Calculated properties

According to PET-OMat-S (machine-learned potential), Rh2O3(II)-type In2O3 (-3% biaxial strain in the (010) plane) has a strain energy Es of 20.33 meV/atom and an avg. in-plane stress (+ = tension) of -8.747 GPa. At the DFT (r2SCAN) level, Sr2PdPt3 in R-3m, no. 166 shows a K0 of 120 GPa. At the DFT (r2SCAN) level, Fr2RbF3 in Immm, no. 71 shows an effective mass of electrons of 0.38 mₑ. According to DFT (r2SCAN), Hf3C2O in C2/m, no. 12 has a K0 of 231 GPa.